First-principles data

| crystal | symmetry | functional | result |
|---|---|---|---|
| monoclinic GeS₂O₈ | C2/m, #12 | rVV10 | cell volume V 282.1 Å³; number of formula units Z 2; volume per atom 12.82 Å³ |
| orthorhombic CuPd₂Zr | Pmmn, #59 | MACE-MPA-0 (machine-learned potential) | cell volume V (Z = 2) 128.3 Å³; volume per atom 16.04 Å³ |
| hexagonal ErHTe | P6̄m2, #187 | r²SCAN+rVV10 | cell volume V (3 atoms) 55.80 Å³; volume per atom 18.60 Å³ |
| orthorhombic GaAuBa | Pnma, #62 | r²SCAN | cell volume V (12 atoms) 311.2 Å³ |
| rhombohedral In₂TaTi₂C₂ | R3̄m, #166 | GGA-PBEsol | cell volume V (hexagonal axes) 312.1 Å³; number of atoms in the cell 21 |
| monoclinic Ca₅Ba | C2/m, #12 | r²SCAN | cell volume V 556.5 Å³; number of formula units Z 2 |
| Fe2P-type Mn2P | P-62m | r²SCAN | cell volume V (9 atoms) 110.2 Å³ |
| orthorhombic KH₄F₅ | Cmcm, #63 | r²SCAN+rVV10 | cell volume V (40 atoms) 493.6 Å³; volume per atom 12.34 Å³ |
| orthorhombic PtNiCo₂La₂ | Imm2, #44 | r²SCAN | cell volume V (Z = 2) 244.9 Å³ |
| TiSi2-type titanium digermanide | - | optB88-vdW | cell volume V (Z = 8) 404.3 Å³ |
| cubic CoCr₃ | Pm3̄n, #223 | GGA-PBEsol | cell volume V 87.08 Å³; number of formula units Z 2 |
| LaCoNiAs2 | P4/nmm | GGA-PBEsol | cell volume V 163.1 Å³; number of formula units Z 2 |
| orthorhombic Al₂YLa | Amm2, #38 | LAK | cell volume V (8 atoms) 228.4 Å³ |
| tetragonal Ni₁₄FeMo | P4/mmm, #123 | r²SCAN | cell volume V (16 atoms) 174.2 Å³ |
| TaSe2 | C2/m | HSE06+D3(BJ) | cell volume V 363.2 Å³; number of formula units Z 6; volume per atom 20.18 Å³ |
| rhombohedral Li₂ClI | R3̄m, #166 | MACE-MPA-0 (machine-learned potential) | cell volume V (hexagonal axes) 270.1 Å³; number of formula units Z 3; volume per atom 22.51 Å³ |